ordered Ba0.5Sr0.5Bi5 [C2/m] by GGA-PBEsol -> shortest distance from Sr to its first shell of neighbours 3.444 Å, longest distance from Sr to its first shell of neighbours 4.098 Å
CaZn3O4 [Cm], interstitial O, in the growth that favours it most by r2SCAN with HSE06 band edges (remark: further charges may be stable) -> formation energy with Fermi level at valence band top (charge 0) 1.72 eV, formation energy with Fermi level at valence band top (charge -1) 4.12 eV, formation energy with Fermi level at valence band top (charge -2) 6.41 eV
AlRhF6 [R-3], p-type transport by HSE06 + spin-orbit coupling (remark: The holes are so heavy that they may hop rather than move in bands, which the calculation assumes) -> Seebeck coefficient at 300 K (doping 1e+18 per cm³) 846 μV/K, Seebeck coefficient at 300 K (doping 1e+19 per cm³) 648 μV/K, Seebeck coefficient at 300 K (doping 1e+20 per cm³) 449 μV/K, Seebeck coefficient at 300 K (doping 1e+21 per cm³) 249 μV/K
YMn2GeSi [I4mm] by PBEsol+SOC -> calculated band gap 0.00 eV
Li3Y2USe6 [C2/m] by r²SCAN -> electrons per atom (filled shells, Y 4d) 1.8, electrons per atom (filled shells, U 6d) 2.0, electrons per atom (filled shells, U 5f) 3.2, band centre from the valence band top (filled shells, U 5f) -0.20 eV, electrons per atom (filled shells, Se 4p) 4.8, band centre from the valence band top (filled shells, Se 4p) -3.53 eV
ordered MoTe0.5Se1.5 [C2/m] by HSE06+D3(BJ) (remark: doubtful) -> electron effective mass 0.48 electron masses
AgPdRhO4 [Imma], (110) face, terminated by a half-occupied layer of Ag, with 2 O beneath, from the bulk band edges by HSE -> surface electron affinity 4.56 eV
CaAs2 [P2_1/m] by r²SCAN -> formation energy -0.86 eV per atom
CuC3N7H4 [P-1] by r2SCAN+rVV10 -> formation energy 0.24 eV per atom
Ca6Pb2NF [Fm-3m] by r2SCAN shifted to the HSE06 gap -> direct absorption at 589 nm 31 per μm, efficiency of an ideal solar cell 0.5 μm thick by direct absorption 20.6 %
HfPt6Zn [P4/mmm] by r²SCAN -> field gradient's asymmetry (Hf) 0.00, field gradient Vzz (Zn) 0.60 ×10²¹ V/m², field gradient's asymmetry (Zn) 0.00
Ti14TaNb [Amm2] by r²SCAN -> sizes of spin moments (with spin-orbit coupling, Ta) 0.17 μB, sizes of spin moments (with spin-orbit coupling, Nb) 0.20 μB
BaPdBi2 [Cmcm] by HSE -> formation energy -0.81 eV per atom
BaSrSeS [R3m], (21-34) surface, ending in BaSrSeS over BaSrSeS by r2SCAN+rVV10 -> mean surface energy 0.71 J/m², filled surface states above valence top 0.15 eV, mean tensile surface stress averaged over directions 0.4 N/m
Sr5Ga6O14 [P2_1/c], lutetium on the strontium site (Lu_Sr) by r2SCAN, against HSE06's band edges -> defect's donor level, below the conduction-band bottom 0.34 eV, defect's deepest level, from the nearer band edge 0.34 eV
Cu2BeSnSe4 [I-4], magnesium on the copper site (Mg_Cu), lattice site 2a (0 0 0), growth environment most favourable for its incorporation by r2SCAN with HSE06 band edges -> formation energy with Fermi level in mid gap 0.52 eV
chalcopyrite AgGaS2 [I-42d], silicon on the gallium site (Si_Ga), in the growth regime where the defect forms most readily by r2SCAN with HSE06 band edges -> formation energy with Fermi level in mid gap 0.36 eV
Rb2TcI4Br2 [I4/mmm] by r2SCAN+rVV10 -> volume 36.9 Å³ per atom
2L-NbFeTe4 by r2SCAN+rVV10 (remark: this method failed a lab check: work of separation) -> work of separation 0.369 J/m²
Ag2PbSeS [I4cm] by r2SCAN+rVV10 -> energy above hull 54 meV/atom, cohesive energy 3.33 eV/atom, density 7.40 g/cm³, formation energy with spin-orbit coupling -0.248 eV/atom
Ni3SiBi2 [P6_3/mmc] by r²SCAN -> calculated band gap 0.00 eV
Al(111) on top of K-ended cubic perovskite-structured KMgF3(001) by r2SCAN+rVV10 (remark: the interface didn't stay intact; this method failed a lab check: a work of adhesion's change between two substrates) -> work of separation 0.26 J/m², work of adhesion (at most twice the metal's surface energy) 0.26 J/m², contact angle 138 degrees
V-phase Sc2AlSi2, spin-orbit: if heavy by r²SCAN -> resistivity at 300 K of a square wire 8 nm wide in r2SCAN, with any correction for spin-orbit coupling 44.6 μΩ cm
ScNb2O6 [P21/c] by optB88-vdW (remark: doubtful: it includes the strain energy of another functional's geometry) -> formation energy -3.20 eV per atom